We ran HSE06 hybrid DFT on Cd₅Se₃Te₂ (R3m) (uniaxial [0001] strain of +0.75%) and found that its wavenumber of the lowest-lying optical phonon at the Brillouin zone centre (negative if imaginary) is 22.78 cm^-1.